Formula & Space group & Method & Result \\
\hline
SrBi$_2$O$_4$ & I4$_1$, no. 80 & r2SCAN & elastic stiffness constant C$_{16}$ -6.0 GPa \\
Pt$_3$In$_2$Sn$_2$ & C2/m, no. 12 & r2SCAN & elastic stiffness constant C$_{44}$ 48.7 GPa; elastic stiffness constant C$_{55}$ 32.0 GPa; elastic stiffness constant C$_{66}$ 35.0 GPa; elastic stiffness constant C$_{15}$ -26.6 GPa; elastic stiffness constant C$_{25}$ 3.3 GPa; elastic stiffness constant C$_{35}$ -19.7 GPa \\
Ni$_2$CoSbO$_6$ & P1, no. 1 & r2SCAN+U & elastic stiffness constant C$_{24}$ 4.2 GPa; elastic stiffness constant C$_{25}$ -7.8 GPa; elastic stiffness constant C$_{26}$ -3.4 GPa; elastic stiffness constant C$_{34}$ 1.5 GPa; elastic stiffness constant C$_{35}$ -2.9 GPa; elastic stiffness constant C$_{36}$ -1.5 GPa \\
SrRh$_3$Sn$_2$ & P6/mmm, no. 191 & r2SCAN & elastic stiffness constant C$_{11}$ 178 GPa; elastic stiffness constant C$_{12}$ 55.9 GPa; elastic stiffness constant C$_{13}$ 98.6 GPa; elastic stiffness constant C$_{33}$ 268 GPa; elastic stiffness constant C$_{44}$ 73.5 GPa \\
BaAu$_2$SnSe$_4$ & I222, no. 23 & r2SCAN+rVV10 & elastic stiffness constant C$_{44}$ 6.9 GPa; elastic stiffness constant C$_{55}$ 12.8 GPa; elastic stiffness constant C$_{66}$ 18.0 GPa \\
C$_6$H$_4$Cu$_2$N$_4$S$_2$ & P2$_1$/c, no. 14 & r2SCAN+rVV10 & elastic stiffness constant C$_{46}$ 2.1 GPa \\
SrMnC & P4/nmm, no. 129 & r2SCAN+rVV10 & elastic stiffness constant C$_{11}$ 181 GPa; elastic stiffness constant C$_{12}$ 50.5 GPa; elastic stiffness constant C$_{13}$ 20.2 GPa; elastic stiffness constant C$_{33}$ 106 GPa; elastic stiffness constant C$_{44}$ 11.6 GPa; elastic stiffness constant C$_{66}$ 88.0 GPa \\
meyerhofferite (CaB$_3$O$_3$(OH)$_5$·H$_2$O) & - & r2SCAN+rVV10 & elastic stiffness constant C$_{24}$ -6.8 GPa; elastic stiffness constant C$_{25}$ -8.3 GPa; elastic stiffness constant C$_{26}$ 13.1 GPa; elastic stiffness constant C$_{34}$ 0.8 GPa; elastic stiffness constant C$_{35}$ -5.4 GPa; elastic stiffness constant C$_{36}$ 3.8 GPa \\
Ca8Mg2Pt & C2/m & r2SCAN & elastic stiffness constant C$_{46}$ 4.4 GPa \\
La$_6$CP$_2$S$_3$ & C2/m, no. 12 & r2SCAN+rVV10 & elastic stiffness constant C$_{44}$ 78.8 GPa; elastic stiffness constant C$_{55}$ 41.9 GPa; elastic stiffness constant C$_{66}$ 36.6 GPa; elastic stiffness constant C$_{15}$ 19.6 GPa; elastic stiffness constant C$_{25}$ -10.0 GPa; elastic stiffness constant C$_{35}$ -7.2 GPa \\
ScGa2 & Imma & r2SCAN & elastic stiffness constant C$_{11}$ 167 GPa; elastic stiffness constant C$_{12}$ 64.1 GPa; elastic stiffness constant C$_{13}$ 74.2 GPa; elastic stiffness constant C$_{22}$ 153 GPa; elastic stiffness constant C$_{23}$ 41.8 GPa; elastic stiffness constant C$_{33}$ 136 GPa \\
Sc$_3$NiZn & Cmcm, no. 63 & r2SCAN & elastic stiffness constant C$_{11}$ 135 GPa; elastic stiffness constant C$_{12}$ 58.1 GPa; elastic stiffness constant C$_{13}$ 53.7 GPa; elastic stiffness constant C$_{22}$ 124 GPa; elastic stiffness constant C$_{23}$ 60.3 GPa; elastic stiffness constant C$_{33}$ 134 GPa \\